We ran PET-MAD-S 1.6 (machine-learned potential) on lead tetragermanate (PbGe4O9) (C2) and found that its volume of the unit cell is 357.1 Å³, its number of atoms in the cell is 28 and its volume per atom is 12.75 Å³. We ran EAM (force field) on Co3Ni3Pt (R3m) and found that its volume of the unit cell (hexagonal axes, Z = 3) is 242.5 Å³. When CaCs2S3SeZn2 (Cm) is calculated with PBEsol, the volume of the unit cell (Z = 2) is 475.5 Å³. We ran PBEsol on La3YBi4 (Cmmm) and found that its volume of the unit cell (Z = 2) is 544.3 Å³. We ran r2SCAN on AgSi23 (Pm-3n) and found that its volume of the unit cell is 1058 Å³ and its number of atoms in the cell is 48. When CaCrLaO6Ti (P2_1) is calculated with r²SCAN+U, the volume of the unit cell (20 atoms) is 230.6 Å³. We ran r²SCAN+rVV10 on NpRb3S8Sc3 (R-3m) and found that its volume of the unit cell (hexagonal axes, 45 atoms) is 1170 Å³. We ran r2SCAN on ordered RbTlI2.5Br1.5 (P4mm) and found that its volume of the unit cell is 527.6 Å³, its number of atoms in the cell is 12 and its volume per atom is 43.97 Å³. When indium(I) chloride (InCl) (Cmcm) is calculated with PBE, the volume of the unit cell is 250.7 Å³, the number of formula units Z is 4 and the volume per atom is 31.34 Å³. We ran TPSSh on CdHgS3SeZn2 (Cm) and found that its volume of the unit cell is 378.1 Å³ and its number of formula units Z is 2. When Br2MgSr (R-3m) is calculated with HSE06, the volume of the unit cell (hexagonal axes, 12 atoms) is 611.5 Å³ and the volume per atom is 50.96 Å³. We ran PBEsol on Ga3In3Zn2 (C2/m) and found that its volume of the unit cell is 316.9 Å³, its number of formula units Z is 2 and its volume per atom is 19.80 Å³. When Hf4AuCdC2 (P-6m2) is calculated with MACE-MPA-0 (machine-learned potential), the volume of the unit cell (8 atoms) is 136.6 Å³ and the volume per atom is 17.07 Å³. We ran HSE06 on ordered LiHf0.5Ti0.5RhPb (P-4m2) and found that its volume of the unit cell is 130.7 Å³ and its number of atoms in the cell is 8. We ran rVV10 on CoTe (P4/nmm) and found that its volume of the unit cell is 87.42 Å³ and its number of atoms in the cell is 4. We ran mBEEF on Ga3Pt4Y2Zn (P-4m2) and found that its volume of the unit cell (10 atoms) is 178.8 Å³.